Task: estimate the Stillinger-Weber (force field) result for Cd$_3$Zn$_2$Se$_4$Te (space group Imm2, orthorhombic).
Answer: cell volume 533.4 Å³ and number of formula units Z 2

Q: What does PET-OMat-S (machine-learned potential) give for Zn$_2$Sb (space group P4/nmm, tetragonal)?
A: The cell volume is 118.5 Å³ and the number of formula units Z is 2.

Q: What does HSE06 give for Pb$_2$CdSSe$_2$ (space group Imm2, orthorhombic)?
A: The cell volume (Z = 2) is 315.3 Å³ and the volume per atom is 26.28 Å³.

Task: estimate the r2SCAN result for fergusonite YNbO$_4$ (space group C2/c, monoclinic).
Answer: cell volume (24 atoms) 295.4 Å³

Q: What does TM give for LiZr$_2$Mo (space group P4/mmm, tetragonal) (remark: doubtful: it relaxed to a cell whose proportions differ from the given one's by over 8%)?
A: The cell volume is 76.13 Å³ and the number of formula units Z is 1.

Task: estimate the PBEsol result for Ag$_4$Hg (space group Immm, orthorhombic).
Answer: cell volume (10 atoms) 174.3 Å³

Task: estimate the LDA+U result for Au2HgSiTe4 (space group I-42m).
Answer: cell volume 473.8 Å³, number of atoms in the cell 16 and volume per atom 29.62 Å³

Task: estimate the r2SCAN result for Mg$_3$TaPd$_4$ (space group P4/mmm, tetragonal).
Answer: cell volume (Z = 1) 125.8 Å³ and volume per atom 15.73 Å³

Task: estimate the CHGNet 0.3.0 (machine-learned potential) result for Re$_2$MoO$_9$ (space group Cmmm, orthorhombic).
Answer: cell volume 362.5 Å³ and number of formula units Z 2

Q: What does r2SCAN give for ScHfN (space group P$\bar{6}$m2, hexagonal)?
A: The cell volume is 92.58 Å³ and the number of atoms in the cell is 6.

Q: What does HSE06 give for chalcopyrite MgSiP$_2$?
A: The cell volume (16 atoms) is 331.6 Å³.

Q: What does LDA give for BaMgVO4 (barium magnesium vanadium oxide) (space group I4mm)?
A: The cell volume (14 atoms) is 187.6 Å³.